First-principles data

r2SCAN meta-GGA predicts that TmPdAs [Pnma, #62] has a unit-cell volume of 222.5 Å³ and a number of formula units Z of 4.
r2SCAN+rVV10 predicts that ThCu2Sn2 [P4/nmm] has a unit cell volume of 205.1 Å³ and a number of formula units Z of 2.
SevenNet-0 (machine-learned potential) gives Cd2SeTe [P3m1, #156] a conventional cell volume (4 atoms) of 132.5 Å³.
r2SCAN meta-GGA predicts that InAlGa2N3As [Pm, #6] has a volume of the conventional unit cell (Z = 1) of 117.2 Å³ and a volume per atom of 14.65 Å³.
revTPSS predicts that MgGeN2 [P2_1/c, #14] has a unit cell volume (16 atoms) of 197.3 Å³.
r2SCAN meta-GGA gives La2YScO6 [P2_1/c, #14] a unit cell volume of 286.2 Å³ and a number of formula units Z of 2.
r2SCAN meta-GGA gives TbNi2Al [P6_3/mmc, #194] a cell volume (8 atoms) of 131.9 Å³.
GGA-PBE predicts that V2CN [P4/mmm] has a conventional cell volume of 35.42 Å³ and a number of formula units Z of 1.
r2SCAN meta-GGA gives Ba2HfIrO6 [P-3m1, #164] a volume of the conventional unit cell (Z = 4) of 563.6 Å³.
r2SCAN meta-GGA gives SiNH [Pca2_1, #29] a unit cell volume (12 atoms) of 142.1 Å³ and a volume per atom of 11.84 Å³.
GGA-PBE gives 4H-Ge [P63/mmc] a unit cell volume of 191.0 Å³, a number of atoms in the cell of 8 and a volume per atom of 23.87 Å³.
GGA-PBEsol predicts that Sr2PbS3 [Immm, #71] has a unit cell volume of 316.2 Å³, a number of atoms in the cell of 12 and a volume per atom of 26.35 Å³.
r2SCAN meta-GGA gives Li10CuO4(O2)2 [P1, #1] a volume of the conventional unit cell (Z = 1) of 165.5 Å³.
r2SCAN+rVV10 gives La2PtCuC [P4/mmm] a unit-cell volume (5 atoms) of 109.7 Å³ and a volume per atom of 21.94 Å³.
HSE06 hybrid DFT predicts that NbVO4 [Pbcn, #60] has a cell volume V (Z = 4) of 256.8 Å³ and a volume per atom of 10.70 Å³.
r2SCAN meta-GGA predicts that Ta19O20 [Cmmm, #65] has a cell volume (78 atoms) of 967.2 Å³ and a volume per atom of 12.40 Å³.